sodium thallium tin chloride (Na2TlSn2Cl7) (Imm2, #44) by r2SCAN+rVV10 -> conventional cell volume (24 atoms) 703.9 Å³, volume per atom 29.33 Å³
Li6AsP (Amm2) by PBEsol -> unit-cell volume 240.2 Å³, number of formula units Z 2